Simulation summary

## V7Rh (space group Im-3m)
r²SCAN results
bulk modulus B: 213 GPa

## BaAg6Si2 (space group P4/mmm)
r²SCAN results
bulk modulus B: 81 GPa